DFT results

According to DFT (r2SCAN), monoclinic zirconium phosphate sulfate [No. 9] has a frequency of the strongest IR mode of 1008 1/cm, an IR intensity of the most intense mode of 3118 km/mol, an IR intensity summed over all modes of 21799 km/mol and a largest ω$_{LO}$ among the polar modes of 1272 1/cm. At the r²SCAN+rVV10 and r²SCAN level, monoclinic CH$_{3}$N$_{4}$NaO$_{2}$ [No. 14] shows a frequency of the strongest IR mode of 2910 1/cm, an IR intensity of the most intense mode of 2765 km/mol, an IR intensity summed over all modes of 8406 km/mol and a largest ω$_{LO}$ among the polar modes of 3692 1/cm. According to DFT (r2SCAN), LiSrPO4 [P61] has a frequency of the strongest IR mode of 998 1/cm, an IR intensity of the most intense mode of 836 km/mol, an IR intensity summed over all modes of 3959 km/mol and a largest ω$_{LO}$ among the polar modes of 1115 1/cm. At the r²SCAN and HSE06 level, CuSbAsO6 [C2/c] shows a frequency of the strongest IR mode of 552 1/cm, an IR intensity of the most intense mode of 1273 km/mol, an IR intensity summed over all modes of 6088 km/mol and a largest ω$_{LO}$ among the polar modes of 752 1/cm. According to DFT (r2SCAN), trigonal Mg$_{4}$CdS$_{5}$ [No. 156] has a frequency of the strongest IR mode of 333 1/cm, an IR intensity of the most intense mode of 1086 km/mol, an IR intensity summed over all modes of 3651 km/mol and a largest ω$_{LO}$ among the polar modes of 423 1/cm. At the DFT (r2SCAN) level, Ba2AuInO4 [P4/mmm] shows a frequency of the strongest IR mode of 289 1/cm, an IR intensity of the most intense mode of 1289 km/mol, an IR intensity summed over all modes of 5106 km/mol and a largest ω$_{LO}$ among the polar modes of 692 1/cm. At the r²SCAN+rVV10 and r²SCAN level, monoclinic CaSn$_{3}$S$_{4}$ [No. 6] shows a frequency of the strongest IR mode of 125 1/cm, an IR intensity of the most intense mode of 1362 km/mol, an IR intensity summed over all modes of 6558 km/mol and a largest ω$_{LO}$ among the polar modes of 286 1/cm. At the r²SCAN+rVV10 and r²SCAN level, rhombohedral RbBS$_{2}$ [No. 167] shows a frequency of the strongest IR mode of 880 1/cm, an IR intensity of the most intense mode of 1074 km/mol, an IR intensity summed over all modes of 1368 km/mol and a largest ω$_{LO}$ among the polar modes of 927 1/cm. At the r²SCAN+rVV10 and r²SCAN level, monoclinic AsP$_{5}$ [No. 8] shows a frequency of the strongest IR mode of 325 1/cm, an IR intensity of the most intense mode of 41.6 km/mol, an IR intensity summed over all modes of 100 km/mol and a largest ω$_{LO}$ among the polar modes of 479 1/cm. At the r²SCAN and HSE06 level, monoclinic Gd$_{3}$ONSe$_{2}$ [No. 12] shows a frequency of the strongest IR mode of 334 1/cm, an IR intensity of the most intense mode of 1386 km/mol, an IR intensity summed over all modes of 5767 km/mol and a largest ω$_{LO}$ among the polar modes of 649 1/cm. At the r²SCAN and PBEsol+U level, monoclinic PdPt$_{2}$F$_{9}$ [No. 5] shows a frequency of the strongest IR mode of 468 1/cm, an IR intensity of the most intense mode of 1949 km/mol, an IR intensity summed over all modes of 6448 km/mol and a largest ω$_{LO}$ among the polar modes of 608 1/cm. At the DFT (r2SCAN) level, SrMgNiH4 [P213] shows a frequency of the strongest IR mode of 1503 1/cm, an IR intensity of the most intense mode of 1604 km/mol, an IR intensity summed over all modes of 5389 km/mol and a largest ω$_{LO}$ among the polar modes of 1603 1/cm.